DFT results

YNb2Fe9 in R-3m was studied in r2SCAN, where its elastic shear modulus equals 88 GPa and its modulus of elasticity in tension equals 221 GPa.
Pb₂Pt₂Al₄CaSr in Amm2, #38 was studied in r2SCAN, where its average volume per atom equals 22.4 Å³/atom.
VGe in Cmcm, #63 was studied in r2SCAN, where its ⟨V_Bader⟩(V) equals 11.4 Å³ and its ⟨V_Bader⟩(Ge) equals 18.2 Å³.
Positive charge carriers (holes) in MoO₂Cl₂·H₂O in Pmn2₁, #31 was studied in r²SCAN+SOC, where its thermoelectric power at 900 K and a carrier density of 1e+18 cm⁻³ equals 880 μV K⁻¹, its thermoelectric power at 900 K and a carrier density of 1e+19 cm⁻³ equals 681 μV K⁻¹, its thermoelectric power at 900 K and a carrier density of 1e+20 cm⁻³ equals 483 μV K⁻¹ and its thermoelectric power at 900 K and a carrier density of 1e+21 cm⁻³ equals 285 μV K⁻¹.
Within r2SCAN, scheelite-type sodium metaperiodate is found to have a single-crystal elastic constant C16 of -4.0 GPa.
Within r2SCAN, ordered BaGa₁.₅Al₂.₅ in P-4m2, #115 is found to have a L* (CIELAB colour) of 83, a CIE a* of -1, a colour coordinate b* of -3 and a C* (CIELAB color) of 3.
K2CaPaS4 in P2/m was studied in r²SCAN+rVV10, where its E_above_hull equals 4 meV/atom, its cohesive energy equals 4.87 eV/atom, its D_calc equals 3.73 g/cm3 and its formation energy per atom including spin-orbit coupling equals -1.969 eV/atom.
La2BC2 in I4/mmm was studied in r2SCAN, where its bare Drude plasma energy equals 4.29 eV, its smallest principal Drude plasma energy ħω_p equals 3.58 eV, its lowest plasmon energy ħω_pl equals 5.60 eV, its solar absorptance of an opaque sample equals 60 %, its fraction of daylight transmitted by a 10-nm-thick film equals 69 % and its hyperbolic window width equals 0.00 eV.
In2GaAlSb4 in P3m1 was studied in PET-OMAD-S (machine-learned potential), where its E_form equals -0.08 eV/atom.
Al₅Mn₃ in I4/mmm, #139 was studied in r2SCAN, where its maximum on-site magnetic moment equals 3.16 μB, its μ_0M equals 0.29 T, its magnitude of the spin polarization at the Fermi level equals 24 % and its energetic preference for ferromagnetism over the lowest-lying alternative ordering equals -41 meV per magnetic atom.
Electron transport in Lu₂Ba₃O₆ in I4/mmm, #139 was studied in r²SCAN+SOC, where its maximum PF/τ at 300 K equals 5.6 ×10¹⁰ W/(m K² s), its maximum PF/τ at 600 K equals 11 ×10¹⁰ W/(m K² s) and its maximum PF/τ at 900 K equals 16 ×10¹⁰ W/(m K² s).
Within r2SCAN, wurtz-stannite MnCu₂SiS₄ is found to have a vibrational free energy at 50 K of 43 meV/atom, a vibrational free energy at 100 K of 40 meV/atom, a vibrational free energy at 200 K of 25 meV/atom, a vibrational free energy at 298 K of 0.0 meV/atom, a vibrational free energy at 600 K of -117 meV/atom and a vibrational free energy at 1000 K of -331 meV/atom.
CoPt₂ in I4/mmm, #139 was studied in HSE06, where its DOS within ~0.4 eV of E_F equals 0.331 states/eV per atom, its spin polarization around the Fermi energy equals -9.15 % and its largest local spin magnetic moment μ_spin equals 2.374 μB.
SnMgAsP in I2₁2₁2₁, #24 was studied in r2SCAN, where its calculated E_g equals 1.37 eV.
Within r²SCAN+rVV10 with HSE06 band edges, an Al dopant on a Mg site (Al_{Mg}) in SnMg₄Se₆ in Cc, #9 (site 4a at 0 0.1 0, in the growth that favours it most) is found to have a charge-state +1 formation energy (E_F at the VB maximum) of -0.99 eV and a charge-state -1 formation energy (E_F at the VB maximum) of 3.77 eV.
CuMgP in Pnma, #62 was studied in HSE06+SOC, where its ratio of c-axis electrical conductivity to relaxation time at 300 K without doping equals 0.00010 ×10¹⁸ per Ω m s, its ratio of c-axis electrical conductivity to relaxation time at 600 K without doping equals 0.034 ×10¹⁸ per Ω m s and its ratio of c-axis electrical conductivity to relaxation time at 900 K without doping equals 0.31 ×10¹⁸ per Ω m s.
Within r2SCAN, Li2HgAl2S5 in C2221 is found to have an E_form of -1.18 eV/atom.
Within r²SCAN with HSE06 band edges, a C dopant on an O site (C_{O}) in InSiO₃ in P-31m, #162 is found to have an E(2+/4+) - E_VBM of 1.45 eV, an E_CBM - E(2+/4+) of 2.90 eV, an E(0/2+) - E_VBM of 1.96 eV, an E_CBM - E(0/2+) of 2.39 eV, an E(-/0) - E_VBM of 2.09 eV and an E_CBM - E(-/0) of 2.26 eV.
Within r2SCAN, the Zr₆C₃N₂ (001) surface in C2/m, #12 (terminated by 2 N over 3 Zr) is found to have a work function φ of 5.28 eV.
Within r²SCAN with HSE06 band edges, a N dopant on an O site (N_{O}) in Ruddlesden-Popper ZrBa₂O₄ in I4/mmm, #139 (site 4c at 0 0.5 0) (remark: further charges may be stable) is found to have a zero-phonon transition energy for electron capture by the q = 0 defect of 2.73 eV.
Within r²SCAN+rVV10, PdRhSr₆ in C2/m, #12 is found to have a hyperbolic window width of 0.00 eV and a mean imaginary part of the interband dielectric function from 800 to 2500 nm of 30.
Within r²SCAN shifted to the HSE06 gap, SrSeO3 in Pnma is found to have a refractive index in the long-wavelength limit of 1.83, an optical dielectric constant of 3.36, a refractive index n (λ = 589 nm) of 1.86, a static electronic birefringence of 0.071, a Δn at 589 nm of 0.077 and a V-number of 39.
Sc5Rh2 in C2/c was studied in r2SCAN (remark: metallic, and in good metals electrons carry most of the heat), where its K/μ equals 3.80, its longitudinal wave speed c_L equals 4.80 km/s, its transverse elastic wave velocity v_t equals 2.12 km/s, its average sound speed v_avg equals 2.39 km/s, its Debye temperature T_D equals 257 K and its minimum lattice thermal conductivity equals 0.66 W/m·K.
Within PBEsol, SrHOBr in P3m1, #156 is found to have a low-frequency dielectric constant of 8.7.